First-principles data

When Cr3RhP4 [Pm] is calculated with r2SCAN, the unit cell volume (Z = 1) is 109.7 Å³.
We ran r2SCAN on Pd4NiCuSn2 [Pmmm] and found that its unit cell volume is 120.9 Å³, its number of atoms in the cell is 8 and its volume per atom is 15.11 Å³.
When Ba2CuAg3O4 [C2/m] is calculated with r2SCAN, the unit cell volume (Z = 2) is 360.6 Å³.
We ran r2SCAN on Cs4ZnPAs [R3m] and found that its unit cell volume (hexagonal axes, Z = 3) is 936.6 Å³.
When CuIn4 [C2/m] is calculated with PET-OMat-S (machine-learned potential), the unit cell volume (10 atoms) is 237.8 Å³.
When BaPbZnO2Br2 [Cm] is calculated with PBEsol, the unit cell volume (14 atoms) is 315.8 Å³.
We ran r2SCAN on SrPbHg6Ti8O24 [R-3] and found that its unit cell volume (hexagonal axes, 120 atoms) is 1398 Å³.
When U2Hf [P6/mmm] is calculated with r2SCAN, the unit cell volume (Z = 1) is 62.67 Å³.